Task: estimate the DFT-PBEsol result for monoclinic Ba4S3O (C2/m).
Answer: unit cell volume 449.5 Å³ and number of atoms in the cell 16

Q: What does DFT-PBE give for tetragonal PbGe (I-4m2)?
A: The volume of the conventional unit cell is 105.6 Å³, the number of formula units Z is 2 and the volume per atom is 26.41 Å³.

Task: estimate the DFT-PBEsol result for AgHg2N (P4/mmm).
Answer: volume of the conventional unit cell (Z = 1) 96.73 Å³

Task: estimate the r²SCAN+rVV10 result for tetragonal WO3 (P-42_1m).
Answer: volume of the conventional unit cell (16 atoms) 221.5 Å³

Q: What does DFT-r2SCAN give for rhombohedral ScRh3Si7 (R-3c)?
A: The volume of the unit cell (hexagonal axes) is 962.9 Å³ and the number of atoms in the cell is 66.

Task: estimate the r²SCAN+U result for monoclinic Ca2NiSbO6 (P2_1/m).
Answer: unit cell volume 230.2 Å³ and number of formula units Z 2

Q: What does DFT-r2SCAN give for monoclinic Ra2RuF8 (C2/m)?
A: The volume of the unit cell (22 atoms) is 425.3 Å³.

Task: estimate the LAK result for CdAg (Pm-3m).
Answer: cell volume (2 atoms) 41.71 Å³ and volume per atom 20.85 Å³